First-principles data

C10H11NO3S (P-1, no. 2); r2SCAN+rVV10; E_hull: 227 meV/atom; cohesion energy: 4.82 eV atom⁻¹; crystallographic density Dx: 1.55 g/cm3
Cr2Rh9Zn (P4/mmm); r2SCAN; formation energy per atom: -0.15 eV atom⁻¹
Ba2 Ca1 Sr2 (Immm, no. 71); r2SCAN; crystallographic density Dx: 2.86 g/cm3
Co1 Mn1 P1 (001) surface (Pnma, no. 62), Mn-terminated, with P beneath; r2SCAN; surface formation energy: 1.98 J/m^2
cesium lithium chromate (CsLiCrO4) (P2_1/c, no. 14); r2SCAN; effective hole mass parallel to b: 7.5 m₀; hole eff. mass (c direction): 13 m₀; mh* (⊥ bc plane): 36 m₀
F6 N1 O2 P1 (Cmmm, no. 65); r2SCAN+rVV10 shifted to the HSE06 gap; n (E ∥ a, λ = 589 nm): 1.38; nb(589 nm): 1.67; c-axis refractive index at 589 nm: 1.39
RbKIn2I4 (P2/m); r2SCAN+rVV10 shifted to the HSE06 gap; direct-transition absorption onset at α = 1 × 10⁴ cm⁻¹: 3.35 eV; calculated absorption onset energy minus bandgap: 0.23 eV; direct-transition absorption onset at α = 10 × 10⁴ cm⁻¹: 3.85 eV; direct optical absorption coefficient α at λ = 589 nm: 0.00 per μm; limiting efficiency of a 0.5-micrometre-thick solar cell based on the direct absorption spectrum: 2.3 %
Cr3 Pt12 V1 (Im-3m, no. 229); LDA; aggregate shear-wave velocity VS: 2.623 km s⁻¹; Debye temperature (elastic): 361.3 K